Simulation summary

When tetragonal Hf3AuIn2 in P4/mmm is calculated with r2SCAN, the bulk modulus is 119 GPa. When cubic AlGe14Si in F-43m is calculated with r2SCAN, the bulk modulus is 70 GPa. When Fe6AlGaSi4 in P6/mmm is calculated with PBEsol, the bulk modulus is 182 GPa. When triclinic C18H28Br2 in P-1 is calculated with r2SCAN+rVV10, the bulk modulus is 13 GPa. We ran PET-MAD-S 1.6 (machine-learned potential) on tetragonal SrZn2CdGa in I4mm and found that its bulk modulus is 52 GPa. When orthorhombic NbAu in Pmma is calculated with PET-OMat-S (machine-learned potential), the bulk modulus is 172 GPa. We ran HSE06 on Rh5Zn in P4/mmm and found that its bulk modulus is 243 GPa. We ran r2SCAN+rVV10 on spinel cadmium indium selenide in Fd-3m and found that its bulk modulus is 63 GPa.